r2SCAN run on Sr2Ru5B4 (Fmmm) finished: product of resistivity and electron mean free path along the least favourable axis = 58.6 ×10⁻¹⁶ Ω m²
r2SCAN run on orthorhombic Ca4PtCu3 (Pmm2) finished: product of resistivity and electron mean free path along the least favourable axis = 37.4 ×10⁻¹⁶ Ω m²
r2SCAN run on monoclinic Pd3PtSb (C2/m) finished: product of resistivity and electron mean free path along the least favourable axis = 20.3 ×10⁻¹⁶ Ω m²
r2SCAN+rVV10 run on Bi3Te (Pmmn) finished: product of resistivity and electron mean free path along the least favourable axis = 8.96 ×10⁻¹⁶ Ω m²
r2SCAN run on rhombohedral AuZnSn2 (R3m) finished: product of resistivity and electron mean free path along the least favourable axis = 9.44 ×10⁻¹⁶ Ω m²
r2SCAN run on NiRh2Pt (I-4m2) finished: product of resistivity and electron mean free path along the least favourable axis = 8.96 ×10⁻¹⁶ Ω m², spin polarization P of the electric current = -32 %
r2SCAN run on marcasite-type MnSb2 (Pnnm) finished: product of resistivity and electron mean free path along the least favourable axis = 45.0 ×10⁻¹⁶ Ω m²
r2SCAN run on tetragonal Mn2CoRu (P4/mmm) finished: product of resistivity and electron mean free path along the least favourable axis = 14.5 ×10⁻¹⁶ Ω m², spin polarization P of the electric current = 34 %